Computed values

Q: What does DFT-r2SCAN give for MnFeAl₄ (Cmmm)?
A: The largest site-resolved magnetic moment is 3.06 μB, the magnetic polarization J is 0.00 T, the modulus of the electron spin polarization P(EF) is 0.00 % and the energy of the lowest non-ferromagnetic order relative to the ferromagnetic state is -65.3 meV per magnetic atom.